r2SCAN+rVV10 predicts that iridium(III) fluoride (C2/m) has a unit cell volume of 212.8 Å³, a number of formula units Z of 4 and a volume per atom of 13.30 Å³.
DFT (r2SCAN) gives Ca6Rh2N (P2_1/c) a unit cell volume of 452.0 Å³, a number of atoms in the cell of 18 and a volume per atom of 25.11 Å³.
DFT (r2SCAN) predicts that dilithium chromate (Cmcm) has a cell volume V (Z = 4) of 298.7 Å³.
r2SCAN+rVV10 gives Cs3RbAu2Bi2 (Pm) a volume of the unit cell of 332.2 Å³, a number of formula units Z of 1 and a volume per atom of 41.52 Å³.
DFT (r2SCAN) gives Tb2Ni2Sn (P4/mbm) a cell volume V of 197.5 Å³ and a number of formula units Z of 2.
DFT (r2SCAN) predicts that V7S8 (P-1) has a cell volume (Z = 1) of 243.6 Å³ and a volume per atom of 16.24 Å³.
DFT (PBE) gives ruthenium diboride (Pmmn) a volume of the unit cell (6 atoms) of 54.18 Å³.
DFT (r2SCAN) gives Ca6Ga2N (Fm-3m) a unit cell volume (Z = 4) of 950.8 Å³ and a volume per atom of 26.41 Å³.
DFT (r2SCAN) gives cubic perovskite strontium ferrate(IV) (Pm-3m) a cell volume of 56.15 Å³ and a number of atoms in the cell of 5.
DFT (PBEsol) gives Ti2Mo2C3N (Cmmm) a unit cell volume of 159.2 Å³ and a number of formula units Z of 2.
DFT (r2SCAN) gives Nd3GdAl4O12 (Pm) a unit cell volume of 210.8 Å³ and a number of formula units Z of 1.
PET-OMat-S (machine-learned potential) gives Pb2Zn2SeSTe2 (P3m1) a volume of the conventional unit cell of 271.9 Å³ and a number of formula units Z of 1.
HSEsol predicts that Na2PdC4 (C2/m) has a cell volume of 212.5 Å³ and a number of atoms in the cell of 14.
DFT (PBEsol) predicts that Ta2VC3 (Immm) has a unit cell volume (12 atoms) of 124.0 Å³.
r2SCAN+rVV10 gives Cs2SF6 (R3m) a volume of the unit cell (hexagonal axes, Z = 3) of 526.5 Å³.
r2SCAN+U+rVV10 gives Ag3Mn2Br8 (C2/m) a unit cell volume (Z = 2) of 733.5 Å³ and a volume per atom of 28.21 Å³.
DFT (PBEsol) gives ZrMoCSi (R3m) a cell volume V (hexagonal axes) of 170.7 Å³, a number of atoms in the cell of 12 and a volume per atom of 14.22 Å³.
MACE-MPA-0 (machine-learned potential) gives Ge3Si3N8 (P-6) a unit-cell volume of 162.0 Å³, a number of formula units Z of 1 and a volume per atom of 11.57 Å³.
DFT (r2SCAN) gives CaAlMn2Bi4 (Pmm2) a cell volume (Z = 1) of 218.1 Å³ and a volume per atom of 27.27 Å³.
r2SCAN+rVV10 predicts that (As2H4)(H2S)6(As4S4)4 (P-1) has a unit cell volume of 1184 Å³ and a number of atoms in the cell of 56.
DFT (r2SCAN) gives TiCoPdZn (P4mm) a cell volume (4 atoms) of 54.72 Å³ and a volume per atom of 13.68 Å³.
DFT (PBE) predicts that rock-salt LiCl (Fm-3m) has a cell volume V (Z = 4) of 135.9 Å³ and a volume per atom of 16.99 Å³.
MACE-MPA-0 (machine-learned potential) gives Co5Ir (C2/m) a cell volume of 140.6 Å³ and a number of formula units Z of 2.
CHGNet 0.3.0 (machine-learned potential) gives hexagonal nickel sulphide a volume of the conventional unit cell of 53.18 Å³, a number of formula units Z of 2 and a volume per atom of 13.29 Å³.
AM05 predicts that elemental rhodium (R-3m) has a unit cell volume (hexagonal axes) of 122.1 Å³ and a number of atoms in the cell of 9.
DFT (r2SCAN) predicts that Na4CoS4 (P-42_1c) has a unit cell volume of 398.2 Å³ and a number of atoms in the cell of 18.
rev-vdW-DF2 predicts that L10 CoNi (P4/mmm) has a conventional cell volume (Z = 1) of 21.20 Å³.
DFT (r2SCAN) gives ZrVO4 (C2/c) a volume of the conventional unit cell of 250.6 Å³ and a number of formula units Z of 4.
r2SCAN+U gives Cs3NiO2(O2)2 (C2/c) a unit cell volume (Z = 4) of 952.0 Å³.
r2SCAN+rVV10 gives RbAlSi (C2/m) a unit cell volume of 371.5 Å³ and a number of formula units Z of 4.
SevenNet-0 (machine-learned potential) predicts that BaCu2Sn (R-3m) has a volume of the unit cell (hexagonal axes, 12 atoms) of 302.6 Å³ and a volume per atom of 25.22 Å³.
hybrid DFT (HSE06) gives MgCd3Te4 (P3m1) a unit cell volume of 279.8 Å³ and a number of formula units Z of 1.